First-principles data

Q: What does PET-MAD corrected by r2SCAN, by thermodynamic integration give for D023 ZrAl3?
A: The melting temperature from a DFT-corrected interatomic potential is 1952 K, the heat of fusion by a potential corrected by DFT is 130.4 kJ/mol and the relative volume change upon melting from a DFT-corrected interatomic potential is 9.4 %.
In the lab, ZrAl3 (I4/mmm) shows a melting point of 1580 °C, or 1853 K.

Task: estimate the PET-OMat corrected by r2SCAN, by thermodynamic integration result for Li3TbAs2 (space group P-3m1).
Answer: melting temperature from a DFT-corrected interatomic potential 1673 K, heat of fusion by a potential corrected by DFT 106.2 kJ/mol and relative volume change upon melting from a DFT-corrected interatomic potential 14.3 %